First-principles data

## Ga<sub>2</sub>AlBSb<sub>4</sub> in I-42m, #121
DFT (PBEsol) results
lowest zone-center optical phonon frequency (negative if imaginary): 62.64 1/cm

## Sc<sub>3</sub>CoC<sub>4</sub> (001) surface in Immm, #71, Sc-terminated, with 2 C beneath
DFT (r2SCAN) results
workfunction: 1.99 eV

## KCeF5 in Immm
DFT (r2SCAN) results
m<sub>h</sub>* along b: 2.8 mₑ
c-axis hole effective mass: 3.2 mₑ
a-axis hole mass m<sub>h</sub>,a: 27 mₑ

## Lu<sub>2</sub>CAt<sub>2</sub> in P-3m1, #164
r²SCAN+rVV10 results
m<sub>h</sub>* (ab plane): 0.34 mₑ
c-axis hole effective mass: 1.9 mₑ

## Al<sub>5</sub>P<sub>3</sub>Se<sub>3</sub> in Pmm2, #25
HSE06 with spin–orbit coupling results
intrinsic Seebeck coefficient along the b axis at 900 K: -1064 μV/K
Seebeck tensor component S<sub>cc</sub> at 900 K without doping: -902 μV/K

## La<sub>7</sub>Os<sub>4</sub>C<sub>9</sub> in C2/m, #12
DFT (r2SCAN) results
Fermi-level DOS projected onto La 5d orbitals (per eV per La atom): 0.44
Fermi-level DOS projected onto La 4f orbitals (per eV per La atom): 0.064
Fermi-level DOS projected onto Os 5d orbitals (per eV per Os atom): 0.33
Fermi-level DOS projected onto C 2p orbitals (per eV per C atom): 0.095

## Ge3SiTe6 in P1
AMSET without the carriers' screening of phonons (r²SCAN's bands fitted to HSE06's, with spin-orbit coupling) results
relative contribution of polar optical phonons to electron scattering in the pure crystal at 600 K: 87 %
AMSET peak σS² along the most favourable axis divided by σS² along the least favourable axis at equal n-type doping and 600 K: 2.7
(S²σ)_max along the best-performing axis (n-type, T = 600 K, AMSET): 9.4 μW/(cm K²)
electrical conductivity σ calculated with AMSET for 10¹⁹ cm⁻³ electron doping at 600 K: 8 S/cm
μ<sub>e</sub> (n = 10¹⁹ cm⁻³, 600 K, AMSET): 5 cm² V⁻¹ s⁻¹

## Mg<sub>23</sub>Ga<sub>6</sub> in Fm-3m, #225
DFT (r2SCAN) results
interband contribution to ε<sub>2</sub> at 3 eV: 7.1
interband contribution to ε<sub>2</sub> at 5 eV: 1.5

## calcium gallate (CaGa<sub>2</sub>O<sub>4</sub>) in Pnma, #62
DFT (r2SCAN) results
calculated electronic band gap: 3.55 eV

## SrLa<sub>2</sub>PuAs<sub>4</sub> in P2/m, #10
hybrid DFT (HSE06) results
calculated electronic band gap: 0.00 eV

## zinc silicate-II, n-type carriers
r²SCAN with spin–orbit coupling results
maximum S²σ/τ at 300 K: 2.5 ×10¹⁰ W/(m K² s)
maximum S²σ/τ at 600 K: 6.9 ×10¹⁰ W/(m K² s)
maximum S²σ/τ at 900 K: 12 ×10¹⁰ W/(m K² s)

## CaAl<sub>12</sub>Si<sub>4</sub>O<sub>27</sub> in P-3, #147, at 600 kelvin
DFT (r2SCAN) results
cutoff frequency for 50% of the phonon heat transport: 108 1/cm
cutoff frequency for 90% of the phonon heat transport: 384 1/cm